First-principles data

crystal  symmetry  method  result
MgNiFeRuO6  R3  r2SCAN+U  volume 10.2 A^3/atom
triclinic C12H24MnN10O10  P-1, #2  r2SCAN + SOC  MAE/V 0.0042 MJ/m³; magnetocrystalline anisotropy energy 0.013 meV per magnetic atom; spin part of the magnetisation 0.12 T